Simulation summary

HSE06+SOC gives valence-band holes in MgCuP (Pnma, No. 62) a Seebeck coefficient at 300 K and a carrier concentration of 1e+18 cm⁻³ of 476 μV K⁻¹, a Seebeck coefficient at 300 K and a carrier concentration of 1e+19 cm⁻³ of 280 μV K⁻¹, a Seebeck coefficient at 300 K and a carrier concentration of 1e+20 cm⁻³ of 106 μV K⁻¹ and a Seebeck coefficient at 300 K and a carrier concentration of 1e+21 cm⁻³ of 27 μV K⁻¹.

r²SCAN+SOC gives n-type conduction in HgSbAs (R3m, No. 160) (remark: The undoped crystal's own electrons and holes change the coefficient by 10 μV/K or more up to 10²¹ per cm³ at 300 K, up to 10²¹ at 600 K and up to 10²¹ at 900 K, and the second set's often at heavier doping and lower temperature too. Those values hang on the overlap, and on giving electrons and holes the same relaxation time. r2SCAN can close a real gap. HSE06 gives these bands no gap) a Seebeck coefficient at 300 K and a carrier concentration of 1e+18 cm⁻³ of -19 μV K⁻¹, a Seebeck coefficient at 300 K and a carrier concentration of 1e+19 cm⁻³ of -19 μV K⁻¹, a Seebeck coefficient at 300 K and a carrier concentration of 1e+20 cm⁻³ of -20 μV K⁻¹ and a Seebeck coefficient at 300 K and a carrier concentration of 1e+21 cm⁻³ of -22 μV K⁻¹.

HSE06+SOC predicts that n-type conduction in magnesium orthostannate (Mg2SnO4) (Pbam, No. 55) has a Seebeck coefficient at 300 K and a carrier concentration of 1e+18 cm⁻³ of -351 μV K⁻¹, a Seebeck coefficient at 300 K and a carrier concentration of 1e+19 cm⁻³ of -166 μV K⁻¹ and a Seebeck coefficient at 300 K and a carrier concentration of 1e+20 cm⁻³ of -46 μV K⁻¹.

HSE06+SOC gives n-type conduction in monoclinic Sr2CdWO6 a Seebeck coefficient at 300 K and a carrier concentration of 1e+18 cm⁻³ of -620 μV K⁻¹, a Seebeck coefficient at 300 K and a carrier concentration of 1e+19 cm⁻³ of -424 μV K⁻¹, a Seebeck coefficient at 300 K and a carrier concentration of 1e+20 cm⁻³ of -245 μV K⁻¹ and a Seebeck coefficient at 300 K and a carrier concentration of 1e+21 cm⁻³ of -118 μV K⁻¹.

HSE06+SOC gives n-type conduction in thallium metavanadate (TlVO3) (Pbcm, No. 57) a Seebeck coefficient at 300 K and a carrier concentration of 1e+18 cm⁻³ of -706 μV K⁻¹, a Seebeck coefficient at 300 K and a carrier concentration of 1e+19 cm⁻³ of -508 μV K⁻¹, a Seebeck coefficient at 300 K and a carrier concentration of 1e+20 cm⁻³ of -313 μV K⁻¹ and a Seebeck coefficient at 300 K and a carrier concentration of 1e+21 cm⁻³ of -143 μV K⁻¹.

HSE06+SOC gives electrons in Ba2TiSi2O8 (P4bm) a Seebeck coefficient at 300 K and a carrier concentration of 1e+18 cm⁻³ of -690 μV K⁻¹, a Seebeck coefficient at 300 K and a carrier concentration of 1e+19 cm⁻³ of -492 μV K⁻¹, a Seebeck coefficient at 300 K and a carrier concentration of 1e+20 cm⁻³ of -294 μV K⁻¹ and a Seebeck coefficient at 300 K and a carrier concentration of 1e+21 cm⁻³ of -99 μV K⁻¹.

HSE06+SOC predicts that holes in rock-salt CaTe (Fm-3m) has a Seebeck coefficient at 300 K and a carrier concentration of 1e+18 cm⁻³ of 441 μV K⁻¹, a Seebeck coefficient at 300 K and a carrier concentration of 1e+19 cm⁻³ of 248 μV K⁻¹, a Seebeck coefficient at 300 K and a carrier concentration of 1e+20 cm⁻³ of 90 μV K⁻¹ and a Seebeck coefficient at 300 K and a carrier concentration of 1e+21 cm⁻³ of 23 μV K⁻¹.

HSE06+SOC predicts that valence-band holes in SrGa2SiO6 (C2/c, No. 15) has a Seebeck coefficient at 300 K and a carrier concentration of 1e+18 cm⁻³ of 612 μV K⁻¹, a Seebeck coefficient at 300 K and a carrier concentration of 1e+19 cm⁻³ of 414 μV K⁻¹, a Seebeck coefficient at 300 K and a carrier concentration of 1e+20 cm⁻³ of 223 μV K⁻¹ and a Seebeck coefficient at 300 K and a carrier concentration of 1e+21 cm⁻³ of 76 μV K⁻¹.

HSE06+SOC gives n-type conduction in defect chalcopyrite HgAl2Se4 a Seebeck coefficient at 300 K and a carrier concentration of 1e+18 cm⁻³ of -289 μV K⁻¹, a Seebeck coefficient at 300 K and a carrier concentration of 1e+19 cm⁻³ of -118 μV K⁻¹ and a Seebeck coefficient at 300 K and a carrier concentration of 1e+20 cm⁻³ of -32 μV K⁻¹.

HSE06+SOC predicts that valence-band holes in SrAu2F8 (I422, No. 97) (remark: The holes are so heavy that they may hop rather than move in bands, which the calculation assumes) has a Seebeck coefficient at 300 K and a carrier concentration of 1e+18 cm⁻³ of 791 μV K⁻¹, a Seebeck coefficient at 300 K and a carrier concentration of 1e+19 cm⁻³ of 592 μV K⁻¹, a Seebeck coefficient at 300 K and a carrier concentration of 1e+20 cm⁻³ of 396 μV K⁻¹ and a Seebeck coefficient at 300 K and a carrier concentration of 1e+21 cm⁻³ of 210 μV K⁻¹.

r²SCAN+SOC predicts that n-type conduction in ZrIrBi (F-43m, No. 216) (remark: The undoped crystal's own electrons and holes change the coefficient by 10 μV/K or more up to 10¹⁸ per cm³ at 600 K and up to 10¹⁹ at 900 K, and the second set's often at heavier doping and lower temperature too. Those values hang on the gap, and on giving electrons and holes the same relaxation time. HSE06 gives these bands a gap of 0.77 eV) has a Seebeck coefficient at 300 K and a carrier concentration of 1e+18 cm⁻³ of -197 μV K⁻¹, a Seebeck coefficient at 300 K and a carrier concentration of 1e+19 cm⁻³ of -71 μV K⁻¹ and a Seebeck coefficient at 300 K and a carrier concentration of 1e+20 cm⁻³ of -28 μV K⁻¹.

HSE06+SOC gives valence-band holes in Mg3SeS2 (Immm, No. 71) a Seebeck coefficient at 300 K and a carrier concentration of 1e+18 cm⁻³ of 579 μV K⁻¹, a Seebeck coefficient at 300 K and a carrier concentration of 1e+19 cm⁻³ of 381 μV K⁻¹, a Seebeck coefficient at 300 K and a carrier concentration of 1e+20 cm⁻³ of 187 μV K⁻¹ and a Seebeck coefficient at 300 K and a carrier concentration of 1e+21 cm⁻³ of 47 μV K⁻¹.

HSE06+SOC gives electrons in MnAlSi (I4mm) a Seebeck coefficient at 300 K and a carrier concentration of 1e+18 cm⁻³ of -606 μV K⁻¹, a Seebeck coefficient at 300 K and a carrier concentration of 1e+19 cm⁻³ of -409 μV K⁻¹, a Seebeck coefficient at 300 K and a carrier concentration of 1e+20 cm⁻³ of -228 μV K⁻¹ and a Seebeck coefficient at 300 K and a carrier concentration of 1e+21 cm⁻³ of -99 μV K⁻¹.

r²SCAN+SOC predicts that valence-band holes in Zn2Sn2AsP3 (C2, No. 5) (remark: The undoped crystal's own electrons and holes change the coefficient by 10 μV/K or more up to 10¹⁸ per cm³ at 900 K, and the second set's often at heavier doping and lower temperature too. Those values hang on the gap, and on giving electrons and holes the same relaxation time. r2SCAN usually makes a gap too narrow. HSE06 gives these bands a gap of 1.37 eV) has a Seebeck coefficient at 300 K and a carrier concentration of 1e+18 cm⁻³ of 459 μV K⁻¹, a Seebeck coefficient at 300 K and a carrier concentration of 1e+19 cm⁻³ of 273 μV K⁻¹, a Seebeck coefficient at 300 K and a carrier concentration of 1e+20 cm⁻³ of 130 μV K⁻¹ and a Seebeck coefficient at 300 K and a carrier concentration of 1e+21 cm⁻³ of 43 μV K⁻¹.

r²SCAN+SOC gives n-type conduction in BaF4 (P21/m, No. 11) a Seebeck coefficient at 300 K and a carrier concentration of 1e+18 cm⁻³ of -870 μV K⁻¹, a Seebeck coefficient at 300 K and a carrier concentration of 1e+19 cm⁻³ of -672 μV K⁻¹, a Seebeck coefficient at 300 K and a carrier concentration of 1e+20 cm⁻³ of -473 μV K⁻¹ and a Seebeck coefficient at 300 K and a carrier concentration of 1e+21 cm⁻³ of -273 μV K⁻¹.

HSE06+SOC gives holes in Sn(SCN)F (Pnma) a Seebeck coefficient at 300 K and a carrier concentration of 1e+18 cm⁻³ of 561 μV K⁻¹, a Seebeck coefficient at 300 K and a carrier concentration of 1e+19 cm⁻³ of 366 μV K⁻¹, a Seebeck coefficient at 300 K and a carrier concentration of 1e+20 cm⁻³ of 193 μV K⁻¹ and a Seebeck coefficient at 300 K and a carrier concentration of 1e+21 cm⁻³ of 69 μV K⁻¹.

r²SCAN+SOC predicts that holes in LiDyS2 (R-3m) has a Seebeck coefficient at 300 K and a carrier concentration of 1e+18 cm⁻³ of 574 μV K⁻¹, a Seebeck coefficient at 300 K and a carrier concentration of 1e+19 cm⁻³ of 376 μV K⁻¹, a Seebeck coefficient at 300 K and a carrier concentration of 1e+20 cm⁻³ of 179 μV K⁻¹ and a Seebeck coefficient at 300 K and a carrier concentration of 1e+21 cm⁻³ of 53 μV K⁻¹.

HSE06+SOC gives n-type conduction in K3Sb2(NO3)2F7 (C2/m, No. 12) a Seebeck coefficient at 300 K and a carrier concentration of 1e+18 cm⁻³ of -700 μV K⁻¹, a Seebeck coefficient at 300 K and a carrier concentration of 1e+19 cm⁻³ of -502 μV K⁻¹, a Seebeck coefficient at 300 K and a carrier concentration of 1e+20 cm⁻³ of -301 μV K⁻¹ and a Seebeck coefficient at 300 K and a carrier concentration of 1e+21 cm⁻³ of -87 μV K⁻¹.

r²SCAN+SOC predicts that valence-band holes in Rb2KHoF6 (Fm-3m, No. 225) (remark: The holes are so heavy that they may hop rather than move in bands, which the calculation assumes) has a Seebeck coefficient at 300 K and a carrier concentration of 1e+18 cm⁻³ of 832 μV K⁻¹, a Seebeck coefficient at 300 K and a carrier concentration of 1e+19 cm⁻³ of 633 μV K⁻¹, a Seebeck coefficient at 300 K and a carrier concentration of 1e+20 cm⁻³ of 436 μV K⁻¹ and a Seebeck coefficient at 300 K and a carrier concentration of 1e+21 cm⁻³ of 244 μV K⁻¹.

r²SCAN+SOC predicts that valence-band holes in InAsSe (Pnma, No. 62) (remark: The undoped crystal's own electrons and holes change the coefficient by 10 μV/K or more up to 10¹⁸ per cm³ at 900 K, and the second set's often at heavier doping and lower temperature too. Those values hang on the gap, and on giving electrons and holes the same relaxation time. r2SCAN usually makes a gap too narrow. HSE06 gives these bands a gap of 1.22 eV) has a Seebeck coefficient at 300 K and a carrier concentration of 1e+18 cm⁻³ of 521 μV K⁻¹, a Seebeck coefficient at 300 K and a carrier concentration of 1e+19 cm⁻³ of 327 μV K⁻¹, a Seebeck coefficient at 300 K and a carrier concentration of 1e+20 cm⁻³ of 166 μV K⁻¹ and a Seebeck coefficient at 300 K and a carrier concentration of 1e+21 cm⁻³ of 49 μV K⁻¹.

HSE06+SOC predicts that valence-band holes in CuGa3As2Se2 (P-4m2, No. 115) has a Seebeck coefficient at 300 K and a carrier concentration of 1e+18 cm⁻³ of 451 μV K⁻¹, a Seebeck coefficient at 300 K and a carrier concentration of 1e+19 cm⁻³ of 269 μV K⁻¹, a Seebeck coefficient at 300 K and a carrier concentration of 1e+20 cm⁻³ of 128 μV K⁻¹ and a Seebeck coefficient at 300 K and a carrier concentration of 1e+21 cm⁻³ of 37 μV K⁻¹.

HSE06+SOC gives valence-band holes in Y(SeO3)F (P21/c, No. 14) a Seebeck coefficient at 300 K and a carrier concentration of 1e+18 cm⁻³ of 715 μV K⁻¹, a Seebeck coefficient at 300 K and a carrier concentration of 1e+19 cm⁻³ of 516 μV K⁻¹, a Seebeck coefficient at 300 K and a carrier concentration of 1e+20 cm⁻³ of 319 μV K⁻¹ and a Seebeck coefficient at 300 K and a carrier concentration of 1e+21 cm⁻³ of 131 μV K⁻¹.

HSE06+SOC gives electrons in pyrargyrite (Ag3SbS3) (R3c) a Seebeck coefficient at 300 K and a carrier concentration of 1e+18 cm⁻³ of -484 μV K⁻¹, a Seebeck coefficient at 300 K and a carrier concentration of 1e+19 cm⁻³ of -289 μV K⁻¹, a Seebeck coefficient at 300 K and a carrier concentration of 1e+20 cm⁻³ of -122 μV K⁻¹ and a Seebeck coefficient at 300 K and a carrier concentration of 1e+21 cm⁻³ of -38 μV K⁻¹.

HSE06+SOC gives valence-band holes in Ga2SnTe (I-42d, No. 122) a Seebeck coefficient at 300 K and a carrier concentration of 1e+18 cm⁻³ of 414 μV K⁻¹, a Seebeck coefficient at 300 K and a carrier concentration of 1e+19 cm⁻³ of 223 μV K⁻¹, a Seebeck coefficient at 300 K and a carrier concentration of 1e+20 cm⁻³ of 80 μV K⁻¹ and a Seebeck coefficient at 300 K and a carrier concentration of 1e+21 cm⁻³ of 33 μV K⁻¹.

r²SCAN+SOC predicts that n-type conduction in γ-stannous fluoride has a Seebeck coefficient at 300 K and a carrier concentration of 1e+18 cm⁻³ of -548 μV K⁻¹, a Seebeck coefficient at 300 K and a carrier concentration of 1e+19 cm⁻³ of -352 μV K⁻¹, a Seebeck coefficient at 300 K and a carrier concentration of 1e+20 cm⁻³ of -171 μV K⁻¹ and a Seebeck coefficient at 300 K and a carrier concentration of 1e+21 cm⁻³ of -66 μV K⁻¹.

HSE06+SOC predicts that n-type conduction in Ge4TeSe3 (R3m, No. 160) has a Seebeck coefficient at 300 K and a carrier concentration of 1e+18 cm⁻³ of -347 μV K⁻¹, a Seebeck coefficient at 300 K and a carrier concentration of 1e+19 cm⁻³ of -179 μV K⁻¹ and a Seebeck coefficient at 300 K and a carrier concentration of 1e+20 cm⁻³ of -59 μV K⁻¹.

r²SCAN+SOC gives electrons in Ag3CrO4Cl (P4/nmm) (remark: The undoped crystal's own electrons and holes change the coefficient by 10 μV/K or more up to 10¹⁸ per cm³ at 900 K, and the second set's often at heavier doping and lower temperature too. Those values hang on the gap, and on giving electrons and holes the same relaxation time. r2SCAN usually makes a gap too narrow. HSE06 gives these bands a gap of 2.25 eV) a Seebeck coefficient at 300 K and a carrier concentration of 1e+18 cm⁻³ of -619 μV K⁻¹, a Seebeck coefficient at 300 K and a carrier concentration of 1e+19 cm⁻³ of -422 μV K⁻¹, a Seebeck coefficient at 300 K and a carrier concentration of 1e+20 cm⁻³ of -234 μV K⁻¹ and a Seebeck coefficient at 300 K and a carrier concentration of 1e+21 cm⁻³ of -88 μV K⁻¹.

HSE06+SOC gives n-type conduction in BaSn2O3 (C2/c, No. 15) a Seebeck coefficient at 300 K and a carrier concentration of 1e+18 cm⁻³ of -577 μV K⁻¹, a Seebeck coefficient at 300 K and a carrier concentration of 1e+19 cm⁻³ of -379 μV K⁻¹, a Seebeck coefficient at 300 K and a carrier concentration of 1e+20 cm⁻³ of -183 μV K⁻¹ and a Seebeck coefficient at 300 K and a carrier concentration of 1e+21 cm⁻³ of -32 μV K⁻¹.

r²SCAN+SOC gives valence-band holes in BiCuS2 (Pnma, No. 62) (remark: The undoped crystal's own electrons and holes change the coefficient by 10 μV/K or more up to 10¹⁹ per cm³ at 600 K and up to 10²⁰ at 900 K, and the second set's often at heavier doping and lower temperature too. Those values, of which some even have their sign reversed, hang on the gap, and on giving electrons and holes the same relaxation time. r2SCAN usually makes a gap too narrow) a Seebeck coefficient at 300 K and a carrier concentration of 1e+18 cm⁻³ of 643 μV K⁻¹, a Seebeck coefficient at 300 K and a carrier concentration of 1e+19 cm⁻³ of 445 μV K⁻¹, a Seebeck coefficient at 300 K and a carrier concentration of 1e+20 cm⁻³ of 250 μV K⁻¹ and a Seebeck coefficient at 300 K and a carrier concentration of 1e+21 cm⁻³ of 95 μV K⁻¹.

r²SCAN+SOC predicts that n-type conduction in CaCu2O4 (I41/a, No. 88) (remark: The undoped crystal's own electrons and holes change the coefficient by 10 μV/K or more up to 10¹⁹ per cm³ at 900 K, and the second set's often at heavier doping and lower temperature too. Those values hang on the gap, and on giving electrons and holes the same relaxation time. r2SCAN usually makes a gap too narrow) has a Seebeck coefficient at 300 K and a carrier concentration of 1e+18 cm⁻³ of -628 μV K⁻¹, a Seebeck coefficient at 300 K and a carrier concentration of 1e+19 cm⁻³ of -430 μV K⁻¹, a Seebeck coefficient at 300 K and a carrier concentration of 1e+20 cm⁻³ of -236 μV K⁻¹ and a Seebeck coefficient at 300 K and a carrier concentration of 1e+21 cm⁻³ of -77 μV K⁻¹.

r²SCAN+SOC predicts that valence-band holes in Ba3CaGe2O8 (P-3m1, No. 164) (remark: The holes are so heavy that they may hop rather than move in bands, which the calculation assumes) has a Seebeck coefficient at 300 K and a carrier concentration of 1e+18 cm⁻³ of 775 μV K⁻¹, a Seebeck coefficient at 300 K and a carrier concentration of 1e+19 cm⁻³ of 577 μV K⁻¹, a Seebeck coefficient at 300 K and a carrier concentration of 1e+20 cm⁻³ of 379 μV K⁻¹ and a Seebeck coefficient at 300 K and a carrier concentration of 1e+21 cm⁻³ of 186 μV K⁻¹.

r²SCAN+SOC gives holes in Na2H4Te2O7 (P-1) a Seebeck coefficient at 300 K and a carrier concentration of 1e+18 cm⁻³ of 717 μV K⁻¹, a Seebeck coefficient at 300 K and a carrier concentration of 1e+19 cm⁻³ of 519 μV K⁻¹, a Seebeck coefficient at 300 K and a carrier concentration of 1e+20 cm⁻³ of 322 μV K⁻¹ and a Seebeck coefficient at 300 K and a carrier concentration of 1e+21 cm⁻³ of 127 μV K⁻¹.